With r2SCAN+rVV10, we obtain for barium titanium trisulfide (space group P21/m) an absolute value of eQV_zz/h at the titanium nucleus of 10.3 MHz and a highest Ti NQR frequency of 2.11 MHz.
Calculations on C8H7BaNO5 (space group P-1) with r2SCAN+rVV10 yield an absolute value of eQV_zz/h at the nitrogen nucleus of 3.99 MHz and a highest N NQR frequency of 3.34 MHz.
With r2SCAN+U, we obtain for F6LiNiZn (space group P42nm) an absolute value of eQV_zz/h at the zinc nucleus of 10.4 MHz, a highest Zn NQR frequency of 2.99 MHz, a V_zz at the Ni nucleus of 14.1 ×10²¹ V/m², an electric field gradient asymmetry η at the nickel nucleus of 0.28, an absolute value of eQV_zz/h at the nickel nucleus of 55.4 MHz and a highest Ni NQR frequency of 28.1 MHz.
With DFT-r2SCAN, we obtain for CaGeO5Zr (space group P-1) an absolute value of eQV_zz/h at the germanium nucleus of 21.6 MHz and a highest Ge NQR frequency of 3.36 MHz.
Calculations on KZn2(BO3)Cl2 (space group R32) with DFT-r2SCAN yield an absolute value of eQV_zz/h at the chlorine nucleus of 18.6 MHz and a highest Cl NQR frequency of 9.30 MHz.
Calculations on Ba2InMg6Zn (space group R-3m) with DFT-r2SCAN yield an absolute value of eQV_zz/h at the magnesium nucleus of 7.47 MHz, a highest Mg NQR frequency of 2.23 MHz, a V_zz at the Zn nucleus of 0.94 ×10²¹ V/m², an electric field gradient asymmetry η at the zinc nucleus of 0.00, an absolute value of eQV_zz/h at the zinc nucleus of 2.78 MHz and a highest Zn NQR frequency of 0.833 MHz.
With DFT-r2SCAN, we obtain for CaPdPtSr (space group Amm2) an absolute value of eQV_zz/h at the calcium nucleus of 1.48 MHz, a highest Ca NQR frequency of 0.313 MHz, a V_zz at the Pd nucleus of 7.39 ×10²¹ V/m², an electric field gradient asymmetry η at the palladium nucleus of 0.18, an absolute value of eQV_zz/h at the palladium nucleus of 118 MHz and a highest Pd NQR frequency of 35.2 MHz.
Calculations on HfO6RaSnSr (space group F-43m) with DFT-r2SCAN yield an absolute value of eQV_zz/h at the oxygen nucleus of 3.14 MHz and a highest O NQR frequency of 0.905 MHz.
Calculations on Br6CeKNa (space group P42nm) with r2SCAN+rVV10 yield an absolute value of eQV_zz/h at the sodium nucleus of 0.172 MHz, a highest Na NQR frequency of 0.088 MHz, a V_zz at the Ce nucleus of 1.44 ×10²¹ V/m² and an electric field gradient asymmetry η at the cerium nucleus of 0.29.
With DFT-r2SCAN, we obtain for PdPtTaTi (space group P4mm) an absolute value of eQV_zz/h at the tantalum nucleus of 402 MHz, a highest Ta NQR frequency of 86.2 MHz, a V_zz at the Pd nucleus of -9.19 ×10²¹ V/m², an electric field gradient asymmetry η at the palladium nucleus of 0.00, an absolute value of eQV_zz/h at the palladium nucleus of 147 MHz and a highest Pd NQR frequency of 44.0 MHz.
Calculations on AlCu2InPt2Zr2 (space group P-4m2) with DFT-r2SCAN yield an absolute value of eQV_zz/h at the indium nucleus of 9.95 MHz, a highest In NQR frequency of 1.66 MHz, a V_zz at the Al nucleus of 0.10 ×10²¹ V/m², an electric field gradient asymmetry η at the aluminum nucleus of 0.00, an absolute value of eQV_zz/h at the aluminum nucleus of 0.344 MHz and a highest Al NQR frequency of 0.103 MHz.
Calculations on AsBaGaO (space group P63mc) with DFT-r2SCAN yield an absolute value of eQV_zz/h at the gallium nucleus of 20.9 MHz, a highest Ga NQR frequency of 10.5 MHz, a V_zz at the As nucleus of -16.3 ×10²¹ V/m², an electric field gradient asymmetry η at the arsenic nucleus of 0.00, an absolute value of eQV_zz/h at the arsenic nucleus of 123 MHz and a highest As NQR frequency of 61.3 MHz.